Simulation summary

trigonal ZnGeSe$_2$ (P3m1)
functional: r2SCAN+rVV10
volume of the unit cell (4 atoms): 92.62 Å³

Zr2Fe3Al (R-3m)
functional: r2SCAN
volume of the unit cell (hexagonal axes): 275.8 Å³
number of atoms in the cell: 18
volume per atom: 15.32 Å³